First-principles data

Crystal & Space group & Method & Remark & Result \\
\hline
fluorite CaF$_{2}$ & - & LAK & - & conventional cell volume 161.5 Å³; number of atoms in the cell 12 \\
TeAsI & C2 & r2SCAN+D3(BJ) & - & conventional cell volume 792.4 Å³; number of atoms in the cell 24 \\
Pb$_{2}$SiC & R3m & PET-OMAD-S (machine-learned potential) & - & conventional cell volume (hexagonal axes, Z = 6) 505.7 Å³; volume per atom 21.07 Å³ \\
2H-SiC & P6$_{3}$mc & PET-MAD-S 1.6+D3(BJ) (machine-learned potential) & - & conventional cell volume 41.05 Å³; number of atoms in the cell 4 \\
Al2TeSe4 & I4/m & r2SCAN+rVV10 & - & conventional cell volume (Z = 2) 362.2 Å³ \\
La$_{2}$Ru$_{2}$Al & Immm & r2SCAN & - & conventional cell volume 219.2 Å³; number of formula units Z 2 \\
Li2O & Pnma & optB88-vdW & - & conventional cell volume 94.68 Å³; number of atoms in the cell 12 \\
Au3Ga3S3Te2Se & P31m & rVV10 & - & conventional cell volume 299.2 Å³; number of atoms in the cell 12 \\
Hf$_{3}$PdCoAuAl$_{3}$ & P-6 & r2SCAN & - & conventional cell volume (Z = 1) 151.7 Å³; volume per atom 16.86 Å³ \\
9R-BaSiO$_{3}$ & - & PBEsol & - & conventional cell volume (hexagonal axes, Z = 9) 525.8 Å³ \\
LuScNb2O8 & Cm & r2SCAN & - & conventional cell volume (Z = 2) 342.0 Å³ \\
Ga$_{4}$TaNb$_{3}$O$_{16}$ & I-42m & r2SCAN & - & conventional cell volume 582.1 Å³; number of formula units Z 2 \\
Lu4Al2O9 & P21/c & HSE06 & - & conventional cell volume (60 atoms) 780.6 Å³; volume per atom 13.01 Å³ \\
SrAl$_{2}$Ge$_{2}$ & P-3m1 & r2SCAN+rVV10 & - & conventional cell volume 114.5 Å³; number of atoms in the cell 5; volume per atom 22.89 Å³ \\
Ge$_{2}$SnSiO$_{8}$ & Pmmm & SevenNet-0 (machine-learned potential) & - & conventional cell volume 120.8 Å³; number of formula units Z 1 \\
LuCuSSe & C2/m & PBEsol & - & conventional cell volume (Z = 4) 325.6 Å³ \\
Pb3SnSe4 & R-3m & PET-OMAD-S (machine-learned potential) & - & conventional cell volume (hexagonal axes) 670.1 Å³; number of formula units Z 3 \\
BaTeSe & Fmmm & PBEsol & - & conventional cell volume (Z = 8) 819.4 Å³ \\
Cs$_{3}$Mo$_{2}$Br$_{9}$ & P6$_{3}$/mmc & r2SCAN+U+rVV10 & - & conventional cell volume (Z = 2) 938.6 Å³; volume per atom 33.52 Å³ \\
U$_{2}$PdC$_{2}$ & I4/mmm & HISS & doubtful & conventional cell volume 166.5 Å³; number of atoms in the cell 10; volume per atom 16.65 Å³ \\
Co$_{3}$Ga$_{2}$Ge & Pmma & r2SCAN & - & conventional cell volume (12 atoms) 141.2 Å³ \\
Ba2ZrTiO6 & Fm-3m & LDA & - & conventional cell volume 528.2 Å³; number of atoms in the cell 40 \\
PtPdNi$_{2}$Si$_{2}$ & P4mm & WC & - & conventional cell volume (Z = 1) 75.58 Å³; volume per atom 12.60 Å³ \\
HfZrAl$_{2}$ & Amm2 & r2SCAN & - & conventional cell volume 153.6 Å³; number of formula units Z 2 \\
Ge$_{2}$Sb$_{2}$Te$_{5}$ & Cm & SevenNet-0 (machine-learned potential) & - & conventional cell volume 587.0 Å³; number of formula units Z 2 \\
InB$_{4}$P$_{2}$As$_{3}$ & Imm2 & PET-MAD-S 1.6 (machine-learned potential) & - & conventional cell volume (Z = 2) 298.6 Å³ \\
Pd2B2O & I4/mmm & PBE & - & conventional cell volume 141.6 Å³; number of formula units Z 2 \\
Pd2AuZn9 & P4/mmm & r2SCAN & - & conventional cell volume (12 atoms) 170.2 Å³ \\
CaIrO$_{3}$ & P2$_{1}$/c & r2SCAN & - & conventional cell volume 358.2 Å³; number of formula units Z 6; volume per atom 11.94 Å³ \\
Nb$_{2}$GeAs & P6$_{3}$/mmc & PBEsol & - & conventional cell volume (8 atoms) 141.4 Å³ \\
BaCu2VS4 & I222 & PBEsol & - & conventional cell volume 340.8 Å³; number of formula units Z 2; volume per atom 21.30 Å³ \\
RuZr$_{3}$N$_{4}$ & I4/mmm & r2SCAN & - & conventional cell volume (Z = 2) 185.4 Å³ \\